Simulation summary

r²SCAN+D4 gives a neutral arsenic vacancy defect in orthorhombic InGa₃P₃As (No. 38) (32 atoms/cell) a net spin moment of the cell of 0.984 μB and a largest spin moment on one atom of 0.100 μB.

BLYP predicts that zirconium at the molybdenum position in tetragonal BaMoO₄ (site fraction 1/4) has a net spin moment of the cell of 2 μB and a largest spin moment on one atom of 0.723 μB.

HSE06 predicts that iron at the molybdenum position in hexagonal W₂MoSe₂Te₄ (No. 187) (site fraction 1/4) has a net spin moment of the cell of 2 μB and a largest spin moment on one atom of 3.342 μB.

TASK predicts that Pd substituting for Zn in Cu2ZnSnS4 (I-4) (1 in 4) (remark: doubtful: the moment doesn't fit the electron count, so bands are partly filled on this k-mesh) has a net spin moment of the cell of 0.590 μB and a largest spin moment on one atom of 0.198 μB.